DFT results

chalcopyrite BeSiAs<sub>2</sub>, (102) surface plane by r²SCAN -> surface energy 1.05 J m⁻²
Hf4CN (I41md), (110) surface, 10.7 Å film by PET-MAD-S 1.6 (machine-learned potential) -> surface energy 2.72 J m⁻²